Crystal & Space group & Method & Remark & Result \\
\hline
Zn$_2$STe & P3m1, no. 156 & DFT (r2SCAN) & - & cell volume 94.94 Å³; number of formula units Z 1 \\
bcc tantalum metal & - & DFT (LDA) & - & volume of the unit cell 34.61 Å³; number of atoms in the cell 2 \\
InAl$_3$P$_2$SbAs & Cm, no. 8 & DFT (r2SCAN) & - & unit-cell volume (16 atoms) 389.6 Å³ \\
AgPdF$_3$ & Imma, no. 74 & DFT (r2SCAN) & - & cell volume V (20 atoms) 280.4 Å³ \\
CsV2I6 & P-31m & DFT (r2SCAN) & - & volume of the conventional unit cell 403.3 Å³; number of atoms in the cell 9 \\
rock-salt hafnium mononitride & Fm-3m, no. 225 & r2SCAN+D3(BJ)-ATM & - & unit-cell volume 92.18 Å³; number of atoms in the cell 8 \\
Pt$_2$S$_2$SeTe & P1, no. 1 & vdW-DF3-opt1 & - & volume of the unit cell 118.9 Å³; number of formula units Z 1 \\
GaZrSe & Pnma, no. 62 & r2SCAN+rVV10 & - & unit-cell volume 230.6 Å³; number of atoms in the cell 12; volume per atom 19.22 Å³ \\
Pb$_3$V$_2$O$_9$ & P2$_1$/m, no. 11 & r2SCAN+U & - & cell volume (28 atoms) 425.3 Å³; volume per atom 15.19 Å³ \\
LaNdIn$_2$O$_2$ & Imma, no. 74 & DFT-PBEsol & - & volume of the unit cell (Z = 4) 537.8 Å³ \\
CrAsTe & Pca2$_1$, no. 29 & PET-OMat-S (machine-learned potential) & - & unit cell volume (12 atoms) 263.0 Å³ \\
ZrAg$_4$ & I4/m, no. 87 & MEAM (force field) & doubtful: it relaxed to a cell whose proportions differ from the given one's by over 8% & cell volume V (10 atoms) 181.5 Å³ \\
epsilon-tantalum mononitride & P-62m, no. 189 & MACE-MPA-0 (machine-learned potential) & - & cell volume 66.97 Å³; number of atoms in the cell 6; volume per atom 11.16 Å³ \\
AlInN$_2$ & Pmn2$_1$, no. 31 & SCAN+rVV10 & - & unit cell volume 101.0 Å³; number of formula units Z 2; volume per atom 12.63 Å³ \\
ordered Ga$_{1.5}$Al$_{0.5}$O$_3$ & P-1, no. 2 & DFT (r2SCAN) & - & cell volume V (20 atoms) 204.0 Å³; volume per atom 10.20 Å³ \\
NiRu$_4$Ir$_5$ & P4/mmm, no. 123 & DFT (r2SCAN) & - & cell volume 135.9 Å³; number of atoms in the cell 10 \\
MAX phase Zr$_2$BSe & - & DFT (r2SCAN) & - & unit cell volume (Z = 2) 140.7 Å³; volume per atom 17.59 Å³ \\
In2Bi2Se5 & P-3m1 & DFT (LDA) & - & volume of the unit cell (Z = 1) 229.5 Å³ \\
zinc(II) selenide & R-3m, no. 166 & r2SCAN+D3(BJ) & - & unit cell volume (hexagonal axes) 297.6 Å³; number of atoms in the cell 12 \\
CuZr & Cm, no. 8 & DFT (r2SCAN) & - & volume of the conventional unit cell (Z = 8) 277.5 Å³ \\
Ti$_3$Ni & Pm-3n, no. 223 & MACE-MPA-0 (machine-learned potential) & - & volume of the unit cell (Z = 2) 120.1 Å³ \\
WIrRh3Ni3 & P-4m2 & hybrid DFT (HSE06) & doubtful & unit cell volume 104.9 Å³; number of atoms in the cell 8; volume per atom 13.11 Å³ \\
defect pyrochlore CsW$_2$O$_6$ & - & DFT (r2SCAN) & - & unit-cell volume (72 atoms) 1103 Å³ \\
zirconium trisulfide & P2$_1$/m, no. 11 & BLYP & it relaxed far from the starting structure & conventional cell volume (Z = 2) 283.6 Å³ \\